LDA gives Ti2V10CrMo3 [Pmmm] (remark: doubtful: it includes the strain energy of another functional's geometry) an alloy formation enthalpy from the I4/mmm parent compounds TiV5Mo2 and TiV5Cr2 of 2.293 meV per atom.

HSE06 predicts that a W substitutional on Y in YAG (Al5Y3O12) [Ia-3d] has an E_ZPL (electron capture, initial charge +2) of 3.46 eV, a relaxation energy for electron capture in charge state +2 of 1.34 eV, a mean phonon energy ħω for electron capture at q = +2 of 73 meV, a lower bound on the Huang–Rhys factor S for electron capture in charge state +2 of 18.5, a classical nonradiative multiphonon (NMP) barrier for electron capture in charge state +2 of 0.83 eV and a PL peak position for radiative electron capture by the +2 charge state of 2.11 eV.

r2SCAN shifted to the HSE06 gap + spin-orbit coupling gives TlRb3I4 [I4/mmm] a direct optical absorption onset E_onset at 1 μm⁻¹ of 3.19 eV, a calculated absorption onset relative to the band gap of 0.00 eV, a direct optical absorption onset E_onset at 10 μm⁻¹ of 3.77 eV, an α_dir(589 nm) of 0.00 per μm and an ideal PCE at 0.5 μm absorber thickness (direct transitions only) of 2.9 %.

r2SCAN predicts that GaZn2Ag3Mg3 [P-62m] has a resistivity–mean free path product along the worst axis of 16.0 ×10⁻¹⁶ Ω m².

r2SCAN+rVV10 predicts that TcCs2Cl2F4 [C2/m] has a Cs 5p orbital occupancy per atom of 6.0, a normalized first moment of the occupied Cs 5p projected density of states about the VBM of -6.75 eV, a Tc 4d orbital occupancy per atom of 4.7, a normalized first moment of the occupied Tc 4d projected density of states about the VBM of -3.11 eV, a Cl 3p orbital occupancy per atom of 5.5 and a normalized first moment of the occupied Cl 3p projected density of states about the VBM of -2.23 eV.

r2SCAN+rVV10 and HSE06 gives MnNa6Se4 [P6_3mc] a ν of the strongest IR band of 137 cm⁻¹, an intensity of the strongest IR band of 354 km/mol, an IR intensity summed over all modes of 1562 km/mol and a highest polar longitudinal optical phonon frequency of 257 cm⁻¹.

HSE06 gives VTi2O5 [C2/c] a net magnetic moment μ of 0.00 μB/atom.

r2SCAN gives Pd2B [Pnnm] an electrical resistivity at 300 K of 11.0 micro-ohm cm.

r2SCAN predicts that IrPaNa2O6 [C2/m] has a protactinium 6d density of states at the Fermi energy per eV per protactinium atom of 0.093, a protactinium 5f density of states at the Fermi energy per eV per protactinium atom of 0.23, an iridium 5d density of states at the Fermi energy per eV per iridium atom of 1.54 and an oxygen 2p density of states at the Fermi energy per eV per oxygen atom of 0.17.

PBEsol predicts that BaMn2PSb [I4mm] (spins alternating (100) planes) has a mean atomic volume of 21.9 Å3/atom.

DD-RSH-CAM with spin-orbit coupling gives CaI2 [P-3m1] (structure from r2SCAN with the rVV10 vdW correction) a calculated band gap of 5.52 eV. Measurements on it find a band gap of 6.0 eV.

LDA predicts that InMgBr2Cl [P4/mmm] (+3% [110] uniaxial strain, lateral dimensions fixed) has a lowest zone-center optical phonon frequency (negative if imaginary) of -41.70 cm⁻¹.